DFT results

* Hf3RhNi2Al3 [P-62m]: r2SCAN+rVV10 cell volume V 142.7 Å³, number of atoms in the cell 9
* Ce1 Cl6 Sn1 [P-31c]: r2SCAN+rVV10 cell volume V (Z = 2) 464.2 Å³
* CuIrIn4 [P4/mmm]: HSE06 cell volume V 127.7 Å³, number of formula units Z 1
* Au4 Ba3 Bi2 [C2/m]: r2SCAN+rVV10 cell volume V 554.8 Å³, number of atoms in the cell 18
* TiWTa2Ge4Si4 [C222]: PET-OMAD-S (machine-learned potential) cell volume V (Z = 2) 353.1 Å³
* CsRbK2Se2 [P4mm]: PBEsol cell volume V 224.0 Å³, number of formula units Z 1
* Cd1 Pt15 Si24 [P3m1]: r2SCAN cell volume V (40 atoms) 646.4 Å³
* demicheleite-(Br) (bismuth sulfobromide) [Pnma]: MS2 cell volume V 340.3 Å³, number of atoms in the cell 12
* La2TaIr4Si3 [P-4m2]: r2SCAN cell volume V (Z = 1) 182.8 Å³
* As2 Cs1 Ta1 [C2/c]: r2SCAN cell volume V (16 atoms) 613.3 Å³
* Ge4 Sc1 V1 [F222]: PBE cell volume V (24 atoms) 397.2 Å³
* B4 Re1 U1 [Cmmm]: r2SCAN cell volume V (24 atoms) 247.4 Å³, volume per atom 10.31 Å³
* C1 La1 Os2 Zn2 [P4/mmm]: HSE06 cell volume V 95.39 Å³, number of atoms in the cell 6
* P2O5 [C2/c]: r2SCAN cell volume V 264.9 Å³, number of formula units Z 4
* BaAgIrF6 [P312]: r2SCAN cell volume V (9 atoms) 159.8 Å³
* Cd3 Sn1 Te4 [R-3m]: r2SCAN cell volume V (hexagonal axes, 24 atoms) 695.4 Å³, volume per atom 28.98 Å³
* Au3 Sb4 Tm3 [I-43d]: r2SCAN cell volume V (40 atoms) 944.8 Å³
* Cu1 Ga1 Sn1 [F-43m]: PBEsol cell volume V 224.5 Å³, number of formula units Z 4
* C1 Hf1 N1 Ti1 [P4/mmm]: optB88-vdW cell volume V 44.59 Å³, number of atoms in the cell 4, volume per atom 11.15 Å³
* In1 Tc1 Zr2 [Fm-3m]: r2SCAN cell volume V (Z = 4) 317.1 Å³
* La3 O6 Sc1 [Amm2]: r2SCAN cell volume V 314.2 Å³, number of atoms in the cell 20
* beta-tin tetraborate: HSE06 cell volume V 204.7 Å³, number of atoms in the cell 24
* Zr2Si [I4/mcm]: r2SCAN cell volume V (Z = 4) 232.8 Å³, volume per atom 19.40 Å³
* Al2B3N5 [Imm2]: PET-OMAD-S (machine-learned potential) cell volume V (20 atoms) 151.2 Å³, volume per atom 7.561 Å³
* cubic double perovskite barium bismuthate: vdW-DF2 (remark: doubtful) cell volume V 750.3 Å³, number of formula units Z 8
* epsilon-Cu<sub>3</sub>Sn [Pmmn]: PET-MAD-S 1.6 (machine-learned potential) cell volume V (Z = 2) 112.2 Å³, volume per atom 14.02 Å³
* Co2TaSi2 [I4/mmm]: vdW-DF3-opt2 cell volume V 125.2 Å³, number of formula units Z 2
* nickel [Fm-3m]: PBEsol cell volume V 41.45 Å³, number of atoms in the cell 4
* HfBi2 [Pnma]: OFR2 cell volume V 309.8 Å³, number of formula units Z 4, volume per atom 25.82 Å³
* chalcopyrite cadmium silicon arsenide: PBE+D3(BJ) cell volume V (Z = 4) 380.4 Å³
* Ca2HfTiO6 [P21/c]: r2SCAN cell volume V 238.0 Å³, number of atoms in the cell 20
* anatase-type SnO2 [I41/amd]: rev-vdW-DF2 cell volume V 173.2 Å³, number of atoms in the cell 12